Calculations on monoclinic Rh$_3$Pd$_2$B$_2$ (C2/m) with r2SCAN meta-GGA yield a second-order elastic constant C$_{46}$ of 13.2 GPa.